Computed values

YCu₂O₄ (I4₁/a, #88); MACE-MPA-0 (machine-learned potential); cell volume V 315.1 Å³; number of formula units Z 4
CuNi₂CrO₆ (P2₁/m, #11); r2SCAN+U; cell volume V 842.4 Å³; number of atoms in the cell 80
Ga₄NSb₃ (P3m1, #156); PET-OMAD-S (machine-learned potential); cell volume V (Z = 1) 191.9 Å³
BaNi₂P₂ (I4/mmm, #139); DFT-r2SCAN; cell volume V (Z = 2) 183.5 Å³
SrCa₂WO₆ (R3, #146); DFT-r2SCAN; cell volume V (hexagonal axes) 407.1 Å³; number of atoms in the cell 30
TiV₂Ga₄ (I4/mmm, #139); DFT-PBEsol; cell volume V 202.1 Å³; number of atoms in the cell 14; volume per atom 14.44 Å³
KMgAs (P4/nmm); r2SCAN+rVV10; cell volume V 158.0 Å³; number of formula units Z 2
Al₃PAs₂ (Cmc2₁, #36); DFT-PBEsol; cell volume V (24 atoms) 528.0 Å³; volume per atom 22.00 Å³
defect chalcopyrite zinc indium telluride; DFT-r2SCAN; cell volume V (14 atoms) 481.0 Å³; volume per atom 34.36 Å³
Hf4CN2 (Cmme); DFT-PBEsol; cell volume V 371.2 Å³; number of atoms in the cell 28
thortveitite-type manganese(II) pyroarsenate; r2SCAN+U; cell volume V 279.8 Å³; number of atoms in the cell 22; volume per atom 12.72 Å³
Cr₄TlGa (P4/nmm, #129); PET-OMat-S (machine-learned potential) (remark: doubtful: it relaxed to a cell whose proportions differ from the given one's by over 8%); cell volume V 176.4 Å³; number of formula units Z 2
In₃GaAsP₃ (R3m, #160); HISS; cell volume V (hexagonal axes) 588.4 Å³; number of formula units Z 3; volume per atom 24.52 Å³
calcium tantalum oxynitride (Pmc2₁, #26); r2SCANh; cell volume V 244.2 Å³; number of formula units Z 4
LaRuSn (P4/nmm, #129); DFT-r2SCAN; cell volume V 151.9 Å³; number of atoms in the cell 6
Sr₂HfTiO₆ (P4/mmm, #123); MACE-MPA-0 (machine-learned potential); cell volume V (10 atoms) 132.1 Å³
Mg₄Bi₂O (I4/mmm, #139); SevenNet-0 (machine-learned potential); cell volume V (14 atoms) 311.3 Å³
HfW₃Si₄ (Pmm2, #25); DFT-PBEsol; cell volume V (8 atoms) 121.5 Å³; volume per atom 15.18 Å³
Ga₂SbTe₂Se₂ (Cm, #8); DFT-PBEsol; cell volume V (14 atoms) 387.1 Å³
MgGeO₂ (P6₃mc, #186); DFT (LDA); cell volume V 104.5 Å³; number of atoms in the cell 8
Mg₂FeO₄ (I4₁/amd, #141); r2SCAN+U; cell volume V 291.2 Å³; number of atoms in the cell 28
Hf₂CS MAX phase (P6₃/mmc, #194); SevenNet-l3i5 (machine-learned potential); cell volume V 119.4 Å³; number of formula units Z 2
Nb₃SnS₆Se₂ (Pm, #6); optB88-vdW; cell volume V (12 atoms) 261.9 Å³
In₂Au₂Sn (P3̄m1, #164); MACE-MPA-0 (machine-learned potential); cell volume V 123.3 Å³; number of atoms in the cell 5